Simulation summary

LDA predicts that AlInAsP (P3m1) has a volume of the conventional unit cell (4 atoms) of 94.31 Å³ and a volume per atom of 23.58 Å³. r2SCAN+rVV10 predicts that SeI2Cl (P1) has a volume of the conventional unit cell (Z = 2) of 310.9 Å³. PET-OMat-S (machine-learned potential) predicts that Ta₃C₂ (P6₃/mmc) has a volume of the conventional unit cell of 134.3 Å³, a number of atoms in the cell of 10 and a volume per atom of 13.43 Å³. r2SCAN gives Ir2Al3 (I4/mmm) a volume of the conventional unit cell (10 atoms) of 138.7 Å³. LDA predicts that Sn3SSe5 (R3) has a volume of the conventional unit cell (hexagonal axes) of 652.2 Å³ and a number of atoms in the cell of 27. EAM (force field) gives CuAl (R3̄m) a volume of the conventional unit cell (hexagonal axes) of 160.5 Å³ and a number of atoms in the cell of 12. SCAN+rVV10 predicts that Bi₂SbAs₅Te₆ (Pm) (remark: doubtful: it relaxed to a cell whose proportions differ from the given one's by over 8%) has a volume of the conventional unit cell (Z = 1) of 392.3 Å³. r2SCAN predicts that Ir₂Nb (Immm) has a volume of the conventional unit cell of 91.86 Å³, a number of atoms in the cell of 6 and a volume per atom of 15.31 Å³. r2SCAN gives MgPt2 (Fd-3m) a volume of the conventional unit cell (Z = 8) of 414.5 Å³. PBEsol predicts that MnP-type NiSi (Pnma) has a volume of the conventional unit cell (Z = 4) of 94.44 Å³. HSE06 gives BaGe₆ (Cmcm) a volume of the conventional unit cell of 671.4 Å³, a number of atoms in the cell of 28 and a volume per atom of 23.98 Å³. PBEsol predicts that InY₃BaSi₂ (Pmmn) has a volume of the conventional unit cell (Z = 2) of 382.3 Å³. HSE06 predicts that Al₂In₃P₄Sb (Imm2) has a volume of the conventional unit cell (20 atoms) of 502.1 Å³. PET-OMat-S (machine-learned potential) gives ordered In₀.₂Sc₀.₈N (I4/m) a volume of the conventional unit cell of 236.6 Å³ and a number of atoms in the cell of 20. r2SCAN predicts that Bi₆Rh₇La₄ (Im3̄m) has a volume of the conventional unit cell of 768.1 Å³ and a number of formula units Z of 2. PBEsol gives Pt₂Mo (Immm) a volume of the conventional unit cell of 89.20 Å³ and a number of atoms in the cell of 6. PBE+U gives VRbCsF₆ (Cmcm) a volume of the conventional unit cell (36 atoms) of 672.5 Å³. r2SCAN+U+rVV10 predicts that Cu₂BiBr₆ (P1̄) has a volume of the conventional unit cell of 262.6 Å³ and a number of formula units Z of 1. MACE-MPA-0 (machine-learned potential) predicts that NbAl₂SrO₆ (R32) has a volume of the conventional unit cell (hexagonal axes) of 315.9 Å³, a number of atoms in the cell of 30 and a volume per atom of 10.53 Å³. PBEsol gives HfSF₂ (P4/mmm) a volume of the conventional unit cell (4 atoms) of 82.12 Å³. PBE gives Ti₄SiPd (P6̄m2) a volume of the conventional unit cell of 95.42 Å³, a number of formula units Z of 1 and a volume per atom of 15.90 Å³. EAM (force field) gives Co2Pt (Cm) a volume of the conventional unit cell (Z = 4) of 144.6 Å³. r2SCAN gives Fe₆Ta₃ZrHf₂ (Cmmm) a volume of the conventional unit cell of 360.9 Å³ and a number of formula units Z of 2. MACE-MPA-0 (machine-learned potential) predicts that TaSbO₅ (P2/m) has a volume of the conventional unit cell (Z = 2) of 178.1 Å³.